LDA run on Ti₂ZrN₃ (No. 164) (remark: doubtful: it includes the strain energy of another functional's geometry) finished: formation energy = -2.16 eV/atom
PBEsol+D3(BJ) run on Sn2SiGeO8 (Pm) (remark: doubtful: it includes the strain energy of another functional's geometry) finished: formation energy = -1.98 eV/atom